{"compound": "β-vanadium pentoxide", "system": "Si substituting for vanadium, reduced coordinates (0.2, 0.25, 0.4), position 2e", "method": "r2SCAN+rVV10 with HSE06 band edges", "N_unpaired (q = +2)": 1, "N_unpaired (q = +1)": 0.00, "N_unpaired (q = -1)": 0.00}
{"compound": "columbite-type MgV2O6", "space_group": "Pbcn", "system": "N on O's site, site 8d at 0.25 0.36 0.4", "method": "r2SCAN with HSE06 band edges", "remark": "further charges may be stable", "N_unpaired (q = +3)": 0.00, "N_unpaired (q = +2)": 1, "N_unpaired (q = +1)": 0.00, "N_unpaired (q = -1)": 0.00}